| Formula | Space group | Method | Remark | Result |
|---|---|---|---|---|
| C18H20N4O8 | P-1 | r2SCAN+rVV10 | - | cell volume V (50 atoms) 444.5 Å³ |
| PbTlYI6 | P312 | DFT-LDA | - | volume of the unit cell 372.4 Å³; number of formula units Z 1; volume per atom 41.38 Å³ |
| Ti5In4Ga | P4/mmm | r²SCAN | - | unit-cell volume 182.3 Å³; number of atoms in the cell 10 |
| InScSe3 | P2_1/m | r²SCAN | - | unit cell volume (Z = 2) 280.0 Å³ |
| CuHgSBr | Pna21 | r2SCAN+rVV10 | - | unit-cell volume 376.3 Å³; number of atoms in the cell 16; volume per atom 23.52 Å³ |
| Al6Ag | C2/m | GGA-PBEsol | - | volume of the unit cell (14 atoms) 229.5 Å³ |
| PbSiGe2 | R3m | GGA-PBEsol | - | unit cell volume (hexagonal axes, 12 atoms) 312.5 Å³; volume per atom 26.04 Å³ |
| Mn3SO6 | R-3 | CHGNet 0.3.0 (machine-learned potential) | not the ground state | conventional cell volume (hexagonal axes) 662.9 Å³; number of atoms in the cell 60; volume per atom 11.05 Å³ |
| TlSe | F-43m | GGA-PBE | - | volume of the conventional unit cell (8 atoms) 306.8 Å³; volume per atom 38.35 Å³ |
| HgCdMg2Te4 | Cm | GGA-PBE | - | unit cell volume (16 atoms) 567.5 Å³ |
| Ru5TaSi4 | P4/mmm | r²SCAN | - | cell volume V (10 atoms) 129.9 Å³ |
| Sn3Si4C5 | P3m1 | GGA-PBEsol | - | cell volume (Z = 1) 178.9 Å³ |
| wurtzite BeS | - | MACE-MPA-0+D3(BJ) (machine-learned potential) | - | unit cell volume 57.07 Å³; number of formula units Z 2 |
| AuSi4 | Ccce | HSE | - | volume of the conventional unit cell 321.3 Å³; number of atoms in the cell 20 |
| ScGa2N3 | P3m1 | PET-OMat-S (machine-learned potential) | - | conventional cell volume (6 atoms) 76.48 Å³; volume per atom 12.75 Å³ |
| YNiZn11 | C2/m | r²SCAN | - | unit cell volume (26 atoms) 382.7 Å³ |
| AlPd2Y | Fm-3m | r²SCAN | - | unit-cell volume (Z = 4) 286.1 Å³; volume per atom 17.88 Å³ |
| Ti2SrBaO6 | I4mm | rigid-ion Morse (force field) | doubtful | unit cell volume 249.3 Å³; number of atoms in the cell 20; volume per atom 12.46 Å³ |
| Lu3Ga2B3O12 | Ia-3d | PBE0 | - | cell volume 1490 Å³; number of formula units Z 8 |
| SnZn4Se5 | I4/mmm | GGA-PBEsol | - | volume of the conventional unit cell 399.1 Å³; number of formula units Z 2; volume per atom 19.95 Å³ |
| Ti2V2AlN3 | P63mc | PET-OMAD-S (machine-learned potential) | - | conventional cell volume 167.6 Å³; number of atoms in the cell 16; volume per atom 10.47 Å³ |
| In2AuNi | P2/m | DFT-LDA | - | conventional cell volume 227.4 Å³; number of formula units Z 3 |
| Mn3Se2S | Cmcm | r²SCAN | - | unit cell volume 452.2 Å³; number of formula units Z 4 |
| BiTa3O9 | P-3m1 | r²SCAN | - | unit-cell volume 367.9 Å³; number of formula units Z 2 |